First-principles data

C10H22Cl6Ga2Se2 (space group P-1) by r²SCAN+rVV10 -> electron mass (at 20° from [1−10]) 1.1 m_e, electron mass (at 21° from [11−1]) 1.4 m_e, electron mass (at 9° from [101]) 1.8 m_e
ZrTiPd2Sn2 (space group Pm) by r2SCAN -> electron mass (at 2° from the normal to the ab plane) 0.76 m_e, electron mass (along b) 0.79 m_e, electron mass (at 2° from a) 0.81 m_e
ZnAu2(SO4)4 (space group Fdd2) by r2SCAN -> electron mass (along a) 4.7 m_e, electron mass (along c) 17 m_e
yttrium bismuth hydride Y2BiH3 (space group C2/m) by r2SCAN -> electron mass (at 6° from c) 0.33 m_e, electron mass (at 6° from the normal to the bc plane) 0.55 m_e, electron mass (along b) 0.77 m_e
layered perovskite Ca2Nb2O7 (space group P21) by r2SCAN -> electron mass (along a) 0.98 m_e, electron mass (along b) 2.5 m_e, electron mass (normal to the ab plane) 14 m_e
C10H24ClGaN2O2 (space group P-1) by r²SCAN+rVV10 -> electron mass (at 15° from [1−10]) 1.5 m_e, electron mass (at 29° from [110]) 2.2 m_e, electron mass (at 11° from [111]) 2.5 m_e
magnesium cadmium zinc oxide Mg6CdZnO8 (space group P4/mmm) by r2SCAN -> electron mass (in the ab plane) 0.33 m_e, electron mass (along c) 0.37 m_e
MnSb2F8 (space group C2/m) by r²SCAN+U+rVV10 -> electron mass (normal to the ab plane) 0.56 m_e, electron mass (along a) 1.8 m_e, electron mass (along b) 2.0 m_e
lithium chromium chloride LiCrCl4 (space group Imma) by r²SCAN+U -> electron mass (along a) 1.0 m_e, electron mass (along b) 3.1 m_e
lead copper manganese chloride PbCuMn2Cl8 (space group Cmmm) by r²SCAN+U+rVV10 -> electron mass (along a) 0.85 m_e, electron mass (along c) 34 m_e
α-P4S5 by r²SCAN+rVV10 -> electron mass (at 6° from the normal to the ab plane) 1.0 m_e, electron mass (along b) 1.0 m_e, electron mass (at 6° from a) 1.9 m_e
MgVF4 (space group Cmmm) by r²SCAN+U -> electron mass (along c) 0.53 m_e, electron mass (along a) 0.55 m_e, electron mass (along b) 0.58 m_e
thallium yttrium actinium selenide Tl2YAcSe4 (space group P2/m) by r²SCAN+rVV10 -> electron mass (along a) 0.52 m_e, electron mass (along b) 0.95 m_e, electron mass (normal to the ab plane) 3.9 m_e
Rb2HfSb2O6 (space group C2/m) by r²SCAN+rVV10 -> electron mass (along b) 0.93 m_e, electron mass (at 21° from c) 1.1 m_e, electron mass (at 13° from [101]) 1.6 m_e
TcPO5 (space group C2/c) by r2SCAN -> electron mass (at 32° from [10−1]) 2.7 m_e, electron mass (along b) 4.2 m_e, electron mass (at 12° from [101]) 5.8 m_e
lithium barium copper nitride Li7Ba2CuN4 (space group Imm2) by r2SCAN -> electron mass (along a) 0.30 m_e, electron mass (along b) 0.67 m_e, electron mass (along c) 2.9 m_e
thallium plutonium titanium sulfide Tl4Pu3TiS8 (space group R-3m) by r²SCAN+rVV10 -> electron mass (in the ab plane) 9.5 m_e, electron mass (along c) 9.5 m_e
potassium strontium uranium chloride KSrUCl6 (space group P-31c) by r²SCAN+U -> electron mass (in the ab plane) 18 m_e, electron mass (along c) 30 m_e
C11H11N3O6S (space group Cc) by r²SCAN+rVV10 -> electron mass (at 18° from [101]) 11 m_e, electron mass (along b) 14 m_e, electron mass (at 6° from [10−1]) 26 m_e
lead copper bromide Pb2Cu2Br7 (space group C2/m) by r²SCAN+rVV10 -> electron mass (along [10−1]) 3.5 m_e, electron mass (along b) 16 m_e, electron mass (at 19° from [101]) 16 m_e
Mn(HSO4)2·H2O (space group P21/c) by r²SCAN+U+rVV10 -> electron mass (at 2° from c) 0.54 m_e, electron mass (across that direction) 0.52 m_e
C2H5N4Cl (space group P21) by r²SCAN+rVV10 -> electron mass (along a) 1.6 m_e, electron mass (along b) 15 m_e
TeO2 (space group P-1) by r2SCAN -> electron mass (at 6° from [1−11]) 0.58 m_e, electron mass (at 16° from [111]) 1.2 m_e, electron mass (at 19° from [10−1]) 2.3 m_e
lithium strontium aluminum antimonide LiSrAlSb2 (space group P3m1) by r²SCAN+rVV10 -> electron mass (in the ab plane) 0.085 m_e, electron mass (along c) 0.31 m_e
ZnIn2Po4 (space group I-4) by r²SCAN+rVV10 -> electron mass (in the ab plane) 0.039 m_e, electron mass (along c) 0.067 m_e
C11H11FO2 (space group P21) by r²SCAN+rVV10 -> electron mass (along a) 5.4 m_e, electron mass (along b) 5.6 m_e
cesium neptunium niobium oxide CsNpNbO6 (space group Imma) by r2SCAN -> electron mass (along a) 2.0 m_e, electron mass (along c) 2.1 m_e, electron mass (along b) 2.4 m_e
Li2CuPdO4 (space group P2/m) by r2SCAN -> electron mass (at 2° from the normal to the bc plane) 0.54 m_e, electron mass (at 2° from c) 0.99 m_e, electron mass (along b) 1.4 m_e
BaCuScSeS2 (space group Cmcm) by r2SCAN -> electron mass (along a) 0.43 m_e, electron mass (along c) 1.4 m_e, electron mass (along b) 1.5 m_e
sodium silver osmium oxide Na2Ag3OsO6 (space group C2/m) by r2SCAN -> electron mass (normal to the ab plane) 0.49 m_e, electron mass (along a) 1.4 m_e, electron mass (along b) 5.2 m_e
rubidium aluminum fluoride RbAlF4 (space group P4/mbm) by r2SCAN -> electron mass (in the ab plane) 0.51 m_e, electron mass (along c) 0.50 m_e
Na2PbMgF6 (space group R3) by r2SCAN -> electron mass (in the ab plane) 1.0 m_e, electron mass (along c) 0.90 m_e